Simulation summary

With r2SCAN, we obtain for Ba3CaCN4 (Pnma) an electric field gradient Vzz at Ca of 5.01 ×10²¹ V/m², an EFG asymmetry (Ca) of 0.45, an unsigned quadrupole coupling constant (QCC) of Ca of 4.95 MHz, a max. NQR freq. (Ca) of 1.04 MHz, an electric field gradient Vzz at C of -3.79 ×10²¹ V/m² and an EFG asymmetry (C) of 0.00.
With r2SCAN, we obtain for MgCo2IrC (P4/mmm) an electric field gradient Vzz at Mg of 0.99 ×10²¹ V/m², an EFG asymmetry (Mg) of 0.00, an unsigned quadrupole coupling constant (QCC) of Mg of 4.77 MHz, a max. NQR freq. (Mg) of 1.43 MHz and an electric field gradient Vzz at Co of 2.97 ×10²¹ V/m².
With r2SCAN, we obtain for defect chalcopyrite zinc aluminum selenide an electric field gradient Vzz at Zn of 0.72 ×10²¹ V/m², an EFG asymmetry (Zn) of 0.00, an unsigned quadrupole coupling constant (QCC) of Zn of 2.14 MHz, a max. NQR freq. (Zn) of 0.641 MHz, an electric field gradient Vzz at Se of -15.8 ×10²¹ V/m² and an EFG asymmetry (Se) of 0.26.
Calculations on SnCuYS3 (Cmcm) with r2SCAN yield an electric field gradient Vzz at Sn of -4.07 ×10²¹ V/m² and an EFG asymmetry (Sn) of 0.75.